With DFT (r2SCAN), we obtain for Nb3WMo2 [#74] an electron occupation of the 4d subshell per niobium atom of 4.2, a normalized first moment of the occupied Nb 4d projected density of states about E_F of -2.11 eV, an electron occupation of the 5d subshell per tungsten atom of 4.9, a normalized first moment of the occupied W 5d projected density of states about E_F of -2.05 eV, an electron occupation of the 4d subshell per molybdenum atom of 5.3 and a normalized first moment of the occupied Mo 4d projected density of states about E_F of -1.98 eV.
With DFT (r2SCAN), we obtain for Gd2Ti2O5S2 [#139] an electron occupation of the 5d subshell per gadolinium atom of 1.6, a normalized first moment of the occupied Gd 5d projected density of states about the VBM of -3.62 eV, an electron occupation of the 4f subshell per gadolinium atom of 7.1, a normalized first moment of the occupied Gd 4f projected density of states about the VBM of -3.77 eV, an electron occupation of the 3d subshell per titanium atom of 2.0 and a normalized first moment of the occupied Ti 3d projected density of states about the VBM of -4.79 eV.
With DFT (r2SCAN), we obtain for MgAu5Ga [#123] an electron occupation of the 5d subshell per gold atom of 9.7, a normalized first moment of the occupied Au 5d projected density of states about E_F of -4.84 eV, an electron occupation of the 4s subshell per gallium atom of 1.3, a normalized first moment of the occupied Ga 4s projected density of states about E_F of -7.45 eV, an electron occupation of the 4p subshell per gallium atom of 2.7 and a normalized first moment of the occupied Ga 4p projected density of states about E_F of -4.21 eV.
With r²SCAN+rVV10, we obtain for C13H13NO2S [#2] an electron occupation of the 2p subshell per nitrogen atom of 3.1, a normalized first moment of the occupied N 2p projected density of states about the VBM of -6.21 eV, an electron occupation of the 3p subshell per sulfur atom of 3.9 and a normalized first moment of the occupied S 3p projected density of states about the VBM of -3.93 eV.
With DFT (r2SCAN), we obtain for Pd17In4Se4 [#87] an electron occupation of the 4p subshell per selenium atom of 4.3 and a normalized first moment of the occupied Se 4p projected density of states about E_F of -4.35 eV.
With r²SCAN+rVV10, we obtain for C2H4N2O4 [#2] an electron occupation of the 2p subshell per nitrogen atom of 2.6 and a normalized first moment of the occupied N 2p projected density of states about the VBM of -5.75 eV.
Calculations on Ba2Ir3SbO12 [C2] with DFT (r2SCAN) yield an electron occupation of the 5p subshell per barium atom of 5.9, a normalized first moment of the occupied Ba 5p projected density of states about the VBM of -12.34 eV, an electron occupation of the 5d subshell per iridium atom of 6.3, a normalized first moment of the occupied Ir 5d projected density of states about the VBM of -4.15 eV, an electron occupation of the 5s subshell per antimony atom of 0.7 and a normalized first moment of the occupied Sb 5s projected density of states about the VBM of -8.87 eV.
Calculations on RbPb2LaBr8 [#10] with r²SCAN+rVV10 yield an electron occupation of the 4p subshell per rubidium atom of 6.0, a normalized first moment of the occupied Rb 4p projected density of states about the VBM of -9.10 eV, an electron occupation of the 6s subshell per lead atom of 2.0, a normalized first moment of the occupied Pb 6s projected density of states about the VBM of -6.33 eV, an electron occupation of the 6p subshell per lead atom of 1.3 and an electron occupation of the 5d subshell per lanthanum atom of 1.6.
With DFT (r2SCAN), we obtain for La3PtGe3 [#12] an electron occupation of the 5d subshell per lanthanum atom of 2.1, a normalized first moment of the occupied La 5d projected density of states about E_F of -2.26 eV, an electron occupation of the 4f subshell per lanthanum atom of 0.2, a normalized first moment of the occupied La 4f projected density of states about E_F of -1.79 eV, an electron occupation of the 5d subshell per platinum atom of 8.9 and a normalized first moment of the occupied Pt 5d projected density of states about E_F of -3.55 eV.
Calculations on Ta5WMn4 [#123] with DFT (r2SCAN) yield an electron occupation of the 5d subshell per tantalum atom of 4.0, a normalized first moment of the occupied Ta 5d projected density of states about E_F of -2.70 eV, an electron occupation of the 5d subshell per tungsten atom of 5.0, a normalized first moment of the occupied W 5d projected density of states about E_F of -2.41 eV, an electron occupation of the 3d subshell per manganese atom of 6.0 and a normalized first moment of the occupied Mn 3d projected density of states about E_F of -1.84 eV.
Calculations on K4La3BiO8 [#166] with DFT (r2SCAN) yield an electron occupation of the 6s subshell per bismuth atom of 1.8, a normalized first moment of the occupied Bi 6s projected density of states about the VBM of -8.38 eV, an electron occupation of the 6p subshell per bismuth atom of 1.4, a normalized first moment of the occupied Bi 6p projected density of states about the VBM of -3.18 eV, an electron occupation of the 2p subshell per oxygen atom of 4.9 and a normalized first moment of the occupied O 2p projected density of states about the VBM of -1.61 eV.
Calculations on HfRhP [Pnma] with DFT (r2SCAN) yield an electron occupation of the 5d subshell per hafnium atom of 3.1, a normalized first moment of the occupied Hf 5d projected density of states about E_F of -3.32 eV, an electron occupation of the 4d subshell per rhodium atom of 8.2, a normalized first moment of the occupied Rh 4d projected density of states about E_F of -3.30 eV, an electron occupation of the 3p subshell per phosphorus atom of 3.6 and a normalized first moment of the occupied P 3p projected density of states about E_F of -5.19 eV.
Calculations on La3Pd4Sb4 [#71] with DFT (r2SCAN) yield an electron occupation of the 5d subshell per lanthanum atom of 2.1, a normalized first moment of the occupied La 5d projected density of states about E_F of -2.39 eV, an electron occupation of the 4f subshell per lanthanum atom of 0.2, a normalized first moment of the occupied La 4f projected density of states about E_F of -1.87 eV, an electron occupation of the 4d subshell per palladium atom of 9.4 and a normalized first moment of the occupied Pd 4d projected density of states about E_F of -3.23 eV.
With r²SCAN+rVV10, we obtain for Sn3IrS8 [#166] an electron occupation of the 5s subshell per tin atom of 1.2, a normalized first moment of the occupied Sn 5s projected density of states about E_F of -7.62 eV, an electron occupation of the 5p subshell per tin atom of 2.0, an electron occupation of the 5d subshell per iridium atom of 7.4, a normalized first moment of the occupied Ir 5d projected density of states about E_F of -2.65 eV and an electron occupation of the 3p subshell per sulfur atom of 4.5.
With DFT (r2SCAN), we obtain for Sc3AsTe2 [#15] an electron occupation of the 5s subshell per tellurium atom of 1.7, a normalized first moment of the occupied Te 5s projected density of states about E_F of -12.68 eV, an electron occupation of the 5p subshell per tellurium atom of 4.7 and a normalized first moment of the occupied Te 5p projected density of states about E_F of -4.32 eV.
Calculations on LaIr2Zn3 [#191] with DFT (r2SCAN) yield an electron occupation of the 5d subshell per lanthanum atom of 2.3, a normalized first moment of the occupied La 5d projected density of states about E_F of -3.19 eV, an electron occupation of the 4f subshell per lanthanum atom of 0.2, a normalized first moment of the occupied La 4f projected density of states about E_F of -2.11 eV, an electron occupation of the 5d subshell per iridium atom of 8.4 and a normalized first moment of the occupied Ir 5d projected density of states about E_F of -2.60 eV.